DFT results

Within DFT (PBE), WAl4 in I4/m is found to have a unit cell volume (10 atoms) of 154.7 Å³.
Within DFT (PBE), Ca2Ir in P42/mnm is found to have a unit cell volume of 185.6 Å³ and a number of atoms in the cell of 6.
tetragonal Al2 Ga1 In1 P4 in P4̄2m was studied in PET-OMat-S+D3(BJ) (machine-learned potential), where its unit cell volume equals 171.5 Å³, its number of formula units Z equals 1 and its volume per atom equals 21.44 Å³.
Within HSE06+D3(BJ), monoclinic Nb1 S4 Zr1 in P2/m is found to have a unit cell volume of 116.0 Å³ and a number of atoms in the cell of 6.